Calculated properties

Task: estimate the DFT-r2SCAN result for MgCoZn12 (space group C2/m, No. 12).
Answer: elastic tensor component C11 147 GPa, elastic tensor component C12 75.2 GPa, elastic tensor component C13 65.4 GPa, elastic tensor component C22 152 GPa, elastic tensor component C23 80.2 GPa and elastic tensor component C33 124 GPa

Task: estimate the r2SCAN+U+rVV10 result for NaMo6Cl13 (space group P-1, No. 2).
Answer: elastic tensor component C24 -0.5 GPa, elastic tensor component C25 0.1 GPa, elastic tensor component C26 -2.6 GPa, elastic tensor component C34 11.0 GPa, elastic tensor component C35 -5.5 GPa and elastic tensor component C36 -2.3 GPa

Task: estimate the r2SCAN+U result for Al2V2O7 (space group C2/c, No. 15).
Answer: elastic tensor component C11 151 GPa, elastic tensor component C12 112 GPa, elastic tensor component C13 90.7 GPa, elastic tensor component C22 254 GPa, elastic tensor component C23 113 GPa and elastic tensor component C33 268 GPa

Task: estimate the r2SCAN+U+rVV10 result for KFeBr3 (space group Pnma, No. 62).
Answer: elastic tensor component C11 32.4 GPa, elastic tensor component C12 18.3 GPa, elastic tensor component C13 19.0 GPa, elastic tensor component C22 49.3 GPa, elastic tensor component C23 15.9 GPa and elastic tensor component C33 41.7 GPa